| Crystal | Symmetry | Theory | Remark | Result |
|---|---|---|---|---|
| NiTa7 | P4/mmm, No. 123 | DFT (PBEsol) | - | volume of the unit cell 134.0 Å³; number of formula units Z 1 |
| Sn2SSe | Pmn21 | rev-vdW-DF2 | - | conventional cell volume (8 atoms) 207.4 Å³; volume per atom 25.93 Å³ |
| FePd3Ni2 | Cmmm, No. 65 | DFT (PBEsol) | - | volume of the conventional unit cell (Z = 2) 153.8 Å³; volume per atom 12.82 Å³ |
| Pb3ZrTi2O9 | Pm, No. 6 | DFT (PBE) | - | unit cell volume (Z = 1) 215.6 Å³ |
| α-Bi2O2(SeO3) | Aem2, No. 39 | r²SCAN+rVV10 | - | volume of the conventional unit cell 1007 Å³; number of atoms in the cell 64 |
| kesterite Ag2ZnSiSe4 | - | MS-PBEl | - | unit-cell volume (16 atoms) 391.7 Å³ |
| SrCu2O2 | I4_1/amd, No. 141 | PBE0 | - | volume of the unit cell (Z = 4) 295.8 Å³ |
| Co2Ag2Al3 | Cm, No. 8 | EAM (force field) | doubtful: it relaxed to a cell whose proportions differ from the given one's by over 8% | conventional cell volume (Z = 2) 212.4 Å³ |